First-principles data

We ran GGA-PBEsol on InGa4P2As3 (space group I-4m2) and found that its reciprocal of the direction-averaged inverse hole effective mass is 0.102 m0.
We ran HSE06 on the complex formed by magnesium substituting for gallium and a gallium monovacancy in wurtzite gallium nitride (space group P63mc) (remark: Mg_Ga–v_Ga can rearrange into a lower defect) and found that its M_tot (q = -2) is 2 Bohr magnetons and its M_tot (q = -3) is 1 Bohr magnetons.
When InTaO4 (indium tantalate) (space group Cmmm) (+1.5% shear, axes [010] and [100]) is calculated with r²SCAN, the nearest-neighbor distance averaged over all atoms is 2.004 Å, the shortest center-to-vertex distance in the In coordination polyhedron is 2.119 Å and the longest In–X distance (X = first-shell neighbor) is 2.224 Å.
When CuAl2O4 (copper aluminate) (space group Cm) is calculated with r²SCAN+U, the magnetic moment is 0.00 μB per atom.
When CaSiTeO6 (space group P312) (temperature: 300) is calculated with r²SCAN, the maximum directional lattice thermal conductivity at 300 K from the Boltzmann transport equation with r2SCAN is 17.13 W/mK, the Tr(κ_L)/3 of the isotopically pure material at 300 K (BTE, r2SCAN functional) is 13.74 W/mK, the r2SCAN BTE 4ph share of heat-carrying phonon scattering at T = 300 K is 3.1 %, the thermal-conductivity-weighted median phonon mean free path at 300 K from r2SCAN BTE calculations is 46.1 nm, the BTE-calculated LTC along the a axis at 300 K using r2SCAN is 17.13 W/mK and the component of the lattice thermal conductivity tensor along b at 300 K (DFT-r2SCAN, BTE) is 17.13 W/mK.
We ran r²SCAN+rVV10 on cubic Rb2O(111) on a cubic AlAs(111)A substrate and found that its ideal work of separation is 0.350 J/m2, its shortest interatomic distance across the interface is 3.46 Å and its dipole-induced potential shift at the interface is -1.88 eV.
We ran r²SCAN+rVV10 on tetragonal V5Si3(110) on a tetragonal InGaP2(100) [zincblende (110)] substrate and found that its shortest interatomic distance across the interface is 2.35 Å and its dipole-induced potential shift at the interface is -0.38 eV.
We ran r²SCAN on CaAuAl4 (space group Cmcm) and found that its shear modulus G is 49.4 GPa, its Young's modulus E is 123 GPa, its Poisson's ratio ν is 0.24, its ρ is 4.98 g/cm3, its inverse volume compressibility is 79.7 GPa and its universal elastic anisotropy (A_U) is 0.39.
When the complex formed by aluminum substituting for magnesium and boron substituting for magnesium in MgO (magnesium oxide) (space group Fm-3m) is calculated with HSE06 (remark: Al_Mg–B_Mg can rearrange into a lower defect), the binding energy E_b for E_F at the VBM (positive = bound) is -0.01 eV, the binding energy E_b for E_F at midgap (positive = bound) is -0.01 eV and the binding energy E_b for neutral pair from neutral constituents (positive = bound) is 1.02 eV.
We ran r²SCAN+rVV10 on cubic Cu(111) on a monoclinic In2Ge2O7(010) substrate and found that its shortest interatomic distance across the interface is 2.03 Å and its dipole-induced potential shift at the interface is -0.145 eV.
When ordered ZnS0.2Se0.8 (space group I-4m2) is calculated with GGA-PBEsol, the static k value is 10.1.
We ran r²SCAN on Ni2ZnSi2 (space group P-3m1) and found that its B_0 is 170 GPa.
We ran r²SCAN+rVV10 with HSE06 band edges on R-3m NaYS2(0001) on P-1 In4Sn3O12(001) and found that its valence band offset ΔE_v (positive if lower in In4Sn3O12) is 1.83 eV and its conduction band offset ΔE_c (positive if lower in In4Sn3O12) is 2.23 eV.
We ran r²SCAN+rVV10 on CsIn4Br5 (space group I4/mmm) and found that its mean Cs Bader volume is 37.6 Å^3, its mean In Bader volume is 33.4 Å^3 and its mean Br Bader volume is 41.0 Å^3.
When TiO2(110) [P42/mnm]/tetragonal GeO2(100), coincidence cell 3 is calculated with r²SCAN+rVV10 with HSE06 band edges, the valence band offset ΔE_v (positive if lower in GeO2) is 0.654 eV and the conduction band offset ΔE_c (positive if lower in GeO2) is 0.279 eV.
When Ba23GeSb8(BO3)8 (space group P3m1) is calculated with r²SCAN, the magnetic moment is 0.00 μB per atom.